Simulation summary

Within r²SCAN, Ru<sub>2</sub>TaYb [#123] is found to have an optical reflectivity R at 450 nm of 51 %, an optical reflectivity R at 550 nm of 53 %, an optical reflectivity R at 633 nm of 55 % and an optical reflectivity R at 650 nm of 54 %.
Within r²SCAN, Pd<sub>3</sub>Ni<sub>4</sub>Mo [#139] is found to have an optical reflectivity R at 450 nm of 71 %, an optical reflectivity R at 550 nm of 71 %, an optical reflectivity R at 633 nm of 70 % and an optical reflectivity R at 650 nm of 69 %.